crystal & symmetry & theory & energy above hull [meV/atom] & states at Fermi level [per eV per atom] & unenhanced Sommerfeld coefficient [mJ/(mol K²)] & density [g/cm³] \\
\hline
In$_4$Pd$_2$Ho$_5$ & #55 & r2SCAN & 0.0 & 0.58 & 15.1 & 9.50 \\